formula	space group	system	method	remark	result
trigonal scandium aluminum fluoride (Sc$_2$AlF$_9$)	P$\bar{3}$m1, trigonal	(10$\bar{1}$0) surface, outermost layer half a layer of F, subsurface AlF and, on the other side, outermost layer half a layer of F, subsurface F	r2SCAN	-	average surface energy 0.87 J/m2; filled surface-state level above E$_v$ 0.82 eV; isotropic part of the mean tensile surface stress 0.0 N/m
monoclinic C$_{17}$H$_{14}$ClNO	P2$_1$, monoclinic	-	r2SCAN+rVV10	-	valence-band separation E$_{v1}$ − E$_{v2}$ 0.00 eV
AgTa2O6	P4/mmm	-	r2SCAN	-	N(E$_F$) 0.51 per eV per atom
amorphous Ge35Sn15Te35Se15	-	-	r2SCAN+rVV10	a learned potential made the glass	volumetric mass density 5.56 g/cm3